DFT results

## cubic Rb3 S3 Sb1 (#198)
r²SCAN and r²SCAN+rVV10 results
electronic permittivity: 3.54
ionic permittivity: 4.00
refractive index: 1.88
birefringence: 0.000
reflectance below the gap: 0.094
electronic polarisability: 25.5 Å³ per formula unit

## rock salt KBr
PBE+D3 results
electronic permittivity: 2.57
experiment: electronic permittivity 2.33 (NaCl structure, square of refractive index)

## half-Heusler TmNiBi
DFT-HSE06 results
electronic permittivity: 17.9
refractive index: 4.23
birefringence: 0.000
reflectance below the gap: 0.382
electronic polarisability: 13.1 Å³ per formula unit

## monoclinic O11 Sr1 Ta2 V2 (#8)
DFT-HSE06 results
electronic permittivity: 3.90
refractive index: 1.98
birefringence: 0.114
reflectance below the gap: 0.108
electronic polarisability: 27.9 Å³ per formula unit